r2SCAN, with half a hole predicts that Al(NH3)Br3 (space group R3m) (element: N, hole: half) has a N K-edge position E_0 (first inflection, half core hole) of 404.3 eV, a position of the lowest-energy peak in the nitrogen K-edge X-ray absorption spectrum with a half core hole of 404.9 eV, a photoabsorption cross section σ at the first maximum of the nitrogen K edge in the half-core-hole approximation of 3.730 Mb and an E_peak of the most intense N K-edge NEXAFS feature (0.5 core hole) of 404.9 eV.